Q: What does r²SCAN+rVV10 give for C9H7BrN2O4 (space group P21)?
A: The nearest neighbours (C–Br) is 1.90 Å.

Q: What does r²SCAN give for MnNb2O6 (space group C2/m)?
A: The largest spin moment on one atom is 4.312 μB.

Task: estimate the HSE06 + SOC result for the GaSb/InAsP (62.5% P) heterojunction grown on InAs(001).
Answer: electron barrier from the first layer into the second -0.607 eV, hole barrier from the first layer into the second 0.725 eV, calculated first layer's gap 0.610 eV and calculated second layer's gap 0.728 eV

Q: What does r²SCAN with HSE06 band edges give for a Sr substitutional on Ag (Sr(Ag)) in Ag1 La1 O1 Te1 (space group #129) (Δμ at the growth limit of lowest defect ΔH_f) (remark: further charges may be stable)?
A: The formation energy with Fermi level in mid gap is 2.70 eV.